{"compound": "RbTlMgCl4", "space_group": "P2_1/m, monoclinic", "method": "r2SCAN+rVV10", "mean Bader basin volume (Rb) [Å³]": 28.9, "mean Bader basin volume (Tl) [Å³]": 30.7, "mean Bader basin volume (Mg) [Å³]": 5.8, "mean Bader basin volume (Cl) [Å³]": 35.3}
{"compound": "NaZnAs", "space_group": "P4/nmm", "method": "r2SCAN + SOC", "valence spin splitting [meV]": 0.00, "valence spin splitting coefficient α [eV Å]": 0.00, "conduction spin splitting [meV]": 0.00, "conduction spin splitting coefficient α [eV Å]": 0.00}
{"compound": "SrTiRuP2", "space_group": "I-4m2", "method": "DFT (r2SCAN)", "elastic constant (C11) [GPa]": 133, "elastic constant (C12) [GPa]": 95.6, "elastic constant (C13) [GPa]": 63.9, "elastic constant (C33) [GPa]": 103, "elastic constant (C44) [GPa]": 30.2, "elastic constant (C66) [GPa]": 45.6}
{"compound": "cubic cesium lead bromide", "space_group": "Pm-3m, cubic", "system": "+0.5% uniaxial strain parallel to [110]", "method": "SCAN", "mean electron effective mass [electron masses]": 0.22}
{"compound": "SrTm5MgS8", "space_group": "Immm, orthorhombic", "system": "(110) slab", "method": "DFT (r2SCAN)", "surface energy [J/m²]": 0.63}
{"compound": "Cs3PbZn2F9", "space_group": "P-3m1", "method": "hybrid DFT (HSE06)", "calculated least direct gap [eV]": 6.42, "calculated band gap with spin-orbit coupling [eV]": 5.09, "calculated least direct gap with spin-orbit coupling [eV]": 5.69}
{"compound": "ordered Ba0.25Ca0.75S", "space_group": "P6_3/mmc, hexagonal", "method": "r2SCAN+rVV10 and r2SCAN", "electron Frohlich coupling": 1.74, "electron polaron binding [meV]": 72, "electron polaron mass [m_e]": 0.80, "hole Frohlich coupling": 1.79, "hole polaron binding [meV]": 74, "hole polaron mass [m_e]": 0.84}
{"compound": "24R-silicon carbide", "space_group": "R3m, rhombohedral", "system": "aluminum on the carbon site (Al_{C}), 3a site (0, 0, 0.24), most favorable growth conditions for the defect", "method": "r2SCAN with HSE06 band edges", "remark": "further charges may be stable", "formation energy with Fermi level at valence band top (charge +3) [eV]": 4.14, "formation energy with Fermi level at valence band top (charge +2) [eV]": 4.96, "formation energy with Fermi level at valence band top (charge +1) [eV]": 5.87, "formation energy with Fermi level at valence band top (charge 0) [eV]": 7.26, "formation energy with Fermi level at valence band top (charge -1) [eV]": 9.52}